Computed values

r2SCAN+rVV10 gives SiPSe (space group P21/c) a unit cell volume of 563.5 Å³, a number of atoms in the cell of 24 and a volume per atom of 23.48 Å³.
GGA-PBEsol predicts that sodium zinc antimonide (space group P63mc) has a unit cell volume of 133.1 Å³ and a number of atoms in the cell of 6.
r²SCAN gives AuCu3-type lanthanum tristannide a unit cell volume of 110.8 Å³ and a number of atoms in the cell of 4.
r²SCAN predicts that SnN (space group Fm-3m) has a unit cell volume (Z = 4) of 114.4 Å³.